When hole carriers in monoclinic AgInSTe in Cc is calculated with r²SCAN + spin-orbit coupling (remark: The undoped crystal's own electrons and holes change the coefficient by 10 μV/K or more up to 10¹⁹ per cm³ at 900 K, and the second set's often at heavier doping and lower temperature too. Those values, of which some even have their sign reversed, hang on the gap, and on giving electrons and holes the same relaxation time. r2SCAN usually makes a gap too narrow. HSE06 gives these bands a gap of 1.09 eV), the S at carrier concentration 1e+18 cm⁻³ and T = 900 K is -18 uV/K, the S at carrier concentration 1e+19 cm⁻³ and T = 900 K is 462 uV/K, the S at carrier concentration 1e+20 cm⁻³ and T = 900 K is 299 uV/K and the S at carrier concentration 1e+21 cm⁻³ and T = 900 K is 142 uV/K.